NaTi2As3O12 in R-3c was studied in DFT-r2SCAN, where its magnetization M equals 0.00 μ_B/atom.
Within DFT-r2SCAN, In4Rh4La in P4/nmm is found to have a magnetization M of 0.00 μ_B/atom.
Within DFT-r2SCAN, LiGeSb in F-43m is found to have a magnetization M of 0.00 μ_B/atom.
Within DFT-r2SCAN, Eu2SiO4 in P21 is found to have a magnetization M of 2.00 μ_B/atom. Experimentally, Eu2SiO4 (orthorhombic, Pnma) has a saturation moment per atom of 1.71 μB (powder, 0 K).
Within DFT-r2SCAN, RhNa3H4 in Immm is found to have a magnetization M of 0.00 μ_B/atom.
Within DFT-r2SCAN, MoPtGe in Pnma is found to have a magnetization M of 0.00 μ_B/atom.
Within DFT-r2SCAN, Hg2BiCaF7 in P1 is found to have a magnetization M of 0.00 μ_B/atom.
Within optB86b-vdW, HgOHF in Pmn21 is found to have a magnetization M of 0.00 μ_B/atom.
In4NaBr5 in Amm2 was studied in r2SCAN+rVV10, where its magnetization M equals 0.00 μ_B/atom.
Mo2Ba3O5N2 in Imm2 was studied in DFT-r2SCAN, where its magnetization M equals 0.00 μ_B/atom.
Within DFT-PBE, NdHo2O4I in Cmcm (remark: 4f moments left out) is found to have a magnetization M of 0.00 μ_B/atom.
Within DFT-r2SCAN, NaPtH in P4/mmm is found to have a magnetization M of 0.00 μ_B/atom.
3R-MoS2 in R3m was studied in vdW-DF3-opt2, where its magnetization M equals 0.00 μ_B/atom.
Mg3Sr2BaGe3 in P21/m was studied in DFT-PBE, where its magnetization M equals 0.00 μ_B/atom.
Within DFT-r2SCAN, Mg2Pd3Zn2Pb in P63/mmc is found to have a magnetization M of 0.00 μ_B/atom.
Ag2LuSi2 in I4/mmm was studied in DFT-r2SCAN, where its magnetization M equals 0.00 μ_B/atom.
Within r2SCAN+rVV10, TlCsSb2O4 in C2 is found to have a magnetization M of 0.00 μ_B/atom.
Au5Tl4Te4 in C2/m was studied in r2SCAN+rVV10, where its magnetization M equals 0.00 μ_B/atom.
Within r2SCAN+D4, AgSCN in C2/m is found to have a magnetization M of 0.00 μ_B/atom.
FeZnOCl3 in P-4m2 was studied in r2SCAN+U+rVV10, where its magnetization M equals 0.00 μ_B/atom.
Dy2O2Te in C2/c was studied in DFT-r2SCAN (remark: 4f moments left out), where its magnetization M equals 0.00 μ_B/atom.
Within DFT-PBE, PdCrAs in P-62m is found to have a magnetization M of 1.06 μ_B/atom.
SnMgN2 in R-3m was studied in DFT-PBE, where its magnetization M equals 0.00 μ_B/atom.
Within DFT-r2SCAN, FeKSe2 in I-4m2 is found to have a magnetization M of 0.00 μ_B/atom.
AlFeBeO4 in Imma was studied in r2SCAN+U, where its magnetization M equals 0.00 μ_B/atom.
Within r2SCAN+rVV10, YI9 in R-3c is found to have a magnetization M of 0.00 μ_B/atom.
Within DFT-r2SCAN, Ba2Hg in I4/mmm is found to have a magnetization M of 0.00 μ_B/atom.
Within DFT-PBEsol, LiCo2P2 in I4/mmm is found to have a magnetization M of 0.00 μ_B/atom.
Within r2SCAN+rVV10, Rb2CuInBr6 in R-3 is found to have a magnetization M of 0.00 μ_B/atom.
Bi3ZnTi5 in P63/mcm was studied in r2SCAN+rVV10, where its magnetization M equals 0.00 μ_B/atom.
Rb2SnI6 in P4/mnc was studied in r2SCAN+rVV10, where its magnetization M equals 0.00 μ_B/atom.
Ba3Sc2H2O5 in I4/mmm was studied in r2SCAN+rVV10, where its magnetization M equals 0.00 μ_B/atom.